DFT results

When GeHf3Si5 (Cmcm, no. 63) is calculated with r2SCAN meta-GGA, the net spin moment is 0.00 μB per atom.
When C3N4OZr8 (R-3m, no. 166) is calculated with r2SCAN meta-GGA, the σ_abs/V for a small spherical nanoparticle in water at λ = 400–700 nm is 38 μm²/μm³ and the σ_abs/V for a small spherical nanoparticle in water at λ = 700–1350 nm is 3.7 μm²/μm³.